[DFT-r2SCAN] Mg₆AgZn (I4/mmm, No. 139): EFG Vzz (Zn) = 0.45 ×10²¹ V/m², asymmetry parameter of the electric field gradient at Zn = 0.00, size of the Zn NMR quadrupolar coupling CQ = 1.32 MHz, frequency of the uppermost Zn NQR line = 0.397 MHz
[DFT-r2SCAN] VMoC (I4₁md, No. 109): density = 7.45 g/cm^3, E_hull (compound itself excluded from the hull) = 201 meV/atom, crystal binding energy relative to isolated atoms = 6.20 eV/atom, electronic DOS g(EF) = 0.65 per eV per atom
[r2SCAN+rVV10] Gd₂BiO₂(001) [I4/mmm] deposited on GdScO₃(001) [Pnma] (remark: this method failed a lab check: work of separation): work of separation per unit area = 1.56 J/m2
[DFT-r2SCAN] InGa₃O₆ (P1̄, No. 2): r.m.s. amplitude of vibration of oxygen parallel to the a axis at 298 K = 0.070 Å, rms displacement u_rms of O along [010] at T = 298 K = 0.080 Å, u_rms,∥c(O, 298 K) = 0.076 Å
[DFT-r2SCAN] LiInRh₄O₈ (F4̄3m, No. 216): per-axis rms displacement of Li atoms from equilibrium at 298 K = 0.115 Å, per-axis rms displacement of In atoms from equilibrium at 298 K = 0.070 Å, per-axis rms displacement of Rh atoms from equilibrium at 298 K = 0.058 Å, per-axis rms displacement of O atoms from equilibrium at 298 K = 0.073 Å
[r2SCAN+rVV10] orthorhombic germanium(IV) sulfide (Fdd2, No. 43) (remark: without LO-TO splitting): highest phonon wavenumber at q = 0 (without LO–TO splitting) = 434 1/cm
[r2SCAN+rVV10] Rb₄SnGeSe₆ (P1, No. 1): EFG Vzz (Sn) = -12.1 ×10²¹ V/m², asymmetry parameter of the electric field gradient at Sn = 0.92, EFG Vzz (Ge) = -8.19 ×10²¹ V/m², asymmetry parameter of the electric field gradient at Ge = 0.82, size of the Ge NMR quadrupolar coupling CQ = 38.8 MHz, frequency of the uppermost Ge NQR line = 6.10 MHz
[r2SCAN+U] CoFeF₆ (P1̄, No. 2): C44 = 55.6 GPa, C55 = 46.7 GPa, C66 = 21.7 GPa, C14 = -30.3 GPa, C15 = -4.7 GPa, C16 = 2.7 GPa
[r2SCAN+rVV10] Li₂Pb₃ZrSe₆ (C2/m, No. 12): size of the Zr NMR quadrupolar coupling CQ = 11.2 MHz, frequency of the uppermost Zr NQR line = 3.29 MHz
[vdW-DF-cx] boron subphosphide (B₆P) (R3̄m, No. 166): average volume per atom = 9 A^3/atom
[r2SCAN+rVV10] zirconium trisulfide (ZrS₃) (Cmcm, No. 63): average volume per atom = 21 A^3/atom
[DFT-PBEsol] ScHfAs (P4/nmm, No. 129): elastic stiffness coefficient c33 = 223.6 GPa, elastic stiffness coefficient c44 = 59.78 GPa, polycrystalline Poisson's ratio ν (Hill average) = 0.289, polycrystalline longitudinal elastic wave velocity vl = 4.614 km/s, polycrystalline shear wave velocity = 2.512 km/s, θD from elastic constants = 310.8 K